We ran r²SCAN on SrFeIrSe6 [P312] and found that its net magnetization is 0.29 μB per atom. When EuAgSeF [#129] is calculated with r²SCAN, the net magnetization is 1.75 μB per atom. We ran DFT-LDA on VRhPd6 intermetallic [#123] and found that its net magnetization is 0.00 μB per atom. When NaLi2Mn(CO3)(PO4) [#2] is calculated with r2SCAN+U, the net magnetization is 0.00 μB per atom. We ran r2SCAN+rVV10 on manganese gold niobium sulfide (MnAuNbS4) [#74] and found that its net magnetization is 0.00 μB per atom. We ran LAK on WFeCo4Al2 intermetallic [#166] and found that its net magnetization is 1.00 μB per atom. We ran r²SCAN on cesium thallium copper fluoride (Cs2TlCu2F7) [#139] and found that its net magnetization is 0.00 μB per atom. We ran r²SCAN on dichromium nitride (Cr2N) [#162] and found that its net magnetization is 0.00 μB per atom.